DFT results

Formula	Symmetry	Theory	Result
Ga5KN5H	P3m1, no. 156	HSE06	conventional cell volume (Z = 1) 146.4 Å³; volume per atom 12.20 Å³
wurtzite gallium arsenide	-	PBE	conventional cell volume (4 atoms) 95.90 Å³; volume per atom 23.97 Å³